Computed values

HSE06 predicts that a S vacancy in trigonal AgAlS<sub>2</sub> (P3m1) (remark: further charges may be stable; The perfect crystal gains by a distortion that a defect or a carrier set off in another calculation, so it is probably unstable at 0 K, and these numbers are for the undistorted form) has a (2+/0) CTL above the VBM of 1.77 eV and a (2+/0) CTL below the CBM of 1.08 eV.

r2SCAN with HSE06 band edges predicts that interstitial S in ZrOS (P213) has a (2+/0) CTL above the VBM of 0.71 eV, a (2+/0) CTL below the CBM of 2.83 eV, a (0/2-) CTL above the VBM of 2.90 eV and a (0/2-) CTL below the CBM of 0.64 eV.

HSE06 predicts that an Al substitutional on Si in monoclinic K<sub>6</sub>Si<sub>2</sub>O<sub>7</sub> (P2<sub>1</sub>/c) (remark: further charges may be stable) has a (0/-) CTL above the VBM of 1.47 eV and a (0/-) CTL below the CBM of 3.79 eV.

DD-RSH-CAM gives O vacancy in RbTmP4O12 (P21/c) (site 4e at 0.16 0.71 0.1) (remark: 4f levels left out) a (2+/+) CTL above the VBM of 3.55 eV, a (2+/+) CTL below the CBM of 6.75 eV, a (+/0) CTL above the VBM of 3.93 eV, a (+/0) CTL below the CBM of 6.37 eV, a (0/-) CTL above the VBM of 8.48 eV and a (0/-) CTL below the CBM of 1.81 eV.

HSE06 predicts that an Y-on-Ta antisite in weberite-type Y<sub>3</sub>TaO<sub>7</sub> (C222<sub>1</sub>) has a (0/-) CTL above the VBM of 0.89 eV, a (0/-) CTL below the CBM of 4.26 eV, a (-/2-) CTL above the VBM of 0.94 eV and a (-/2-) CTL below the CBM of 4.21 eV.

HSE06 predicts that a F substitutional on Te in orthorhombic PtSnTe (Pca2<sub>1</sub>) (remark: further charges may be stable) has a (+/0) CTL above the VBM of 0.17 eV and a (+/0) CTL below the CBM of 0.00 eV.

HSE06 predicts that interstitial H in stannite Cu<sub>2</sub>CdGeTe<sub>4</sub> has a (+/0) CTL above the VBM of 0.67 eV and a (+/0) CTL below the CBM of 0.02 eV.

HSE06 gives Zr on Y's site next to interstitial H in cubic Y2O3 (Ia-3) a (2+/0) CTL above the VBM of 3.21 eV, a (2+/0) CTL below the CBM of 2.45 eV, a (0/-) CTL above the VBM of 5.28 eV, a (0/-) CTL below the CBM of 0.38 eV, a (-/2-) CTL above the VBM of 5.51 eV and a (-/2-) CTL below the CBM of 0.15 eV.